First-principles data

- BaHfSi3O9 (space group P-6c2), self-trapped electron: r2SCAN E_trap 0.24 eV
- TmBi2O4Cl (space group P4/mmm), T = 300 K: r2SCAN lattice contribution to the thermal conductivity parallel to a 8.9 W/m-K, κ_lat (b axis) 8.9 W/m-K, lattice thermal conductivity κl in the c direction 1.1 W/m-K
- 9R-BaMnO3, T = 600 K: r2SCAN+U frequency below which phonons contribute 50% of κL in 100 nm grains 84 1/cm, frequency below which phonons contribute 90% of κL in 100 nm grains 393 1/cm
- β-In0.5Al1.5O3/β-In0.25Al0.75GaO3 interface, pseudomorphic on β-Ga2O3(010): a dielectric-dependent hybrid with spin–orbit coupling conduction band step from the first layer to the second layer -0.275 eV, calculated bandgap of the first layer 6.08 eV, calculated bandgap of the second layer 5.54 eV
- Pu(NO2)3 (space group R3m): r2SCAN conduction-band effective mass 15.00 mₑ
- Sc6S2Se2Te5 (space group C2/m): LDA calculated minimum direct band gap 0.611 eV
- CoC2N2S2 (space group C2/m), at a pressure of 2 GPa: r2SCAN+rVV10 lowest zone-centre optic mode frequency (negative when imaginary) 154.5 1/cm
- AgBiO2 (space group R-3m): r2SCAN relative energy E_rel (reference: C2/m structure) 51.20 meV/atom
- Cs6SnCl8 (space group R-3): r2SCAN with spin–orbit coupling spin splitting ΔEVB 0.00 meV, spin-splitting parameter α of the valence band 0.00 eV Å, SOC-induced conduction-band spin splitting 0.00 meV, spin-splitting parameter α of the conduction band 0.00 eV Å
- In2SbP (space group I-42d), T = 300 K: r2SCAN+rVV10 lattice contribution to the thermal conductivity parallel to a 14 W/m-K, κ_lat (b axis) 14 W/m-K, lattice thermal conductivity κl in the c direction 13 W/m-K
- HfNb3Ga2C2 (space group P3m1): r2SCAN mean Bader basin volume V_Bader of Hf 13.2 Å³, mean Bader basin volume V_Bader of Nb 13.8 Å³, mean Bader basin volume V_Bader of Ga 20.2 Å³, mean Bader basin volume V_Bader of C 11.7 Å³
- K2BiF5 (space group Pnma): r2SCAN shifted to the HSE06 gap threshold energy for direct absorption of 1 per micrometer 6.51 eV, calculated absorption threshold measured from the band-gap energy 0.32 eV, threshold energy for direct absorption of 10 per micrometer 6.74 eV, direct-transition absorption coefficient α(589 nm) 0.00 per μm, ideal solar cell efficiency η (thickness L = 0.5 μm, direct absorption) 0.0 %
- SrO2 (space group Cmcm): LDA+SOC lowest zone-centre optic mode frequency (negative when imaginary) 115.3 1/cm
- C6H7FO3 (space group P1), at a pressure of 1 GPa: DD-r2SCANH calculated band-gap energy 9.28 eV
- Mg6TiO8 (space group Fm-3m): MS0 cell volume per atom 10.0 Å^3/atom
- RuCuIr2 (space group Fm-3m): LDA (remark: doubtful) lowest zone-centre optic mode frequency (negative when imaginary) 94.87 1/cm
- 1T-VS2, at a pressure of 3 GPa: SCAN+rVV10 mean density of states in a window of roughly ±0.2 eV centred on EF 0.679 states/eV per atom, average electron speed at the Fermi level 3.381 10⁵ m/s
- CoAgCu (space group C2/m), (110) surface, 10.1 Å film: r2SCAN vacuum work function 3.99 eV
- Pb3SnTe4 (space group Pm-3m): r2SCAN+rVV10 shifted to the HSE06 gap direct-transition absorption coefficient α(589 nm) 89 per μm, ideal solar cell efficiency η (thickness L = 0.5 μm, direct absorption) 6.8 %
- Y4CuTe2Se (space group P2/m): r2SCAN+rVV10 mean Bader basin volume V_Bader of Y 16.9 Å³, mean Bader basin volume V_Bader of Cu 31.7 Å³, mean Bader basin volume V_Bader of Te 39.6 Å³, mean Bader basin volume V_Bader of Se 32.0 Å³
- Ni11Ge2Te4 (space group P4mm): r2SCAN+rVV10 exfoliation energy (E_exf) 29.78 meV/Å^2
- PbPuBr6 (space group C2/m): r2SCAN+rVV10 4p orbital population per Br atom (occupied states) 5.2, bromine 4p band centre (filled states only, valence band top at zero) -1.80 eV
- BaLa2Ta2N6 (space group I4/mmm), T = 300 K: r2SCAN median vg (heat carriers, highest-κ direction) 2.6 km/s, median relaxation time of heat-carrying phonons along the highest-κ direction 6.0 ps
- NaAgMn2Cl6 (space group R3): r2SCAN+U valence band effective density of states Nv at room temperature 2.3e+20 cm^-3, valence-band separation Ev1 − Ev2 within the VBM spin channel 0.00 eV, energy offset to the valence-band maximum of the other spin channel 0.04 eV
- TiNi3Zn2 (space group P-3m1), (10-10) surface, 7.1 Å film: r2SCAN+rVV10 surface energy per unit area 2.38 J/m²
- CoAuTe4 (space group P2/m): r2SCAN+rVV10 μ0M 0.009 T, spin polarisation P(EF) 44 %
- amorphous Sn29In28Zn25Ga18 oxide: r2SCAN+rVV10 (remark: a learned potential made the glass; this method failed its lab check; its conductivities tend to be low) Allen-Feldman thermal conductivity at 100 K 0.443 W/m-K, Allen-Feldman thermal conductivity at 150 K 0.585 W/m-K, Allen-Feldman thermal conductivity at 200 K 0.683 W/m-K, Allen-Feldman thermal conductivity at 250 K 0.751 W/m-K, Allen-Feldman thermal conductivity at 400 K 0.855 W/m-K, Allen-Feldman thermal conductivity at 500 K 0.886 W/m-K
- SrLaAgTe3 (space group Pnma): r2SCAN+rVV10 shifted to the HSE06 gap long-wavelength limit of the optical refractive index n∞ 2.80, high-frequency dielectric constant 7.85, n at 589 nm 3.24, birefringence Δn at long wavelengths 0.025, Δn(589 nm) 0.121, threshold energy for direct absorption of 1 per micrometer 1.98 eV
- Ti4WCo (space group Cmmm): r2SCAN cell volume per atom 15.3 Å^3/atom
- NaBaHgBi (space group F-43m), neutral V_Na center, pure-element reservoirs, 32-atom supercell: optB88-vdW (remark: doubtful: it includes the strain energy of another functional's geometry) E_form 1.89 eV
- Sc6WO12(0001) surface (space group R-3), outermost layer 3 O, subsurface 3 O and 3 Sc, from the bulk band edges: r2SCAN surface IP 7.04 eV
- ZnNi2WO6 (space group R3): r2SCAN+U and HSE06 C15 5.4 GPa